## AgCuB2S4 (I-4, #82)
PET-MAD-S 1.6 (machine-learned potential) results
volume of the unit cell (Z = 2): 242.5 Å³
volume per atom: 15.15 Å³

## Al2InScAs4 (P4/mmm, #123)
PET-OMAD-S (machine-learned potential) results
volume of the unit cell: 159.1 Å³
number of formula units Z: 1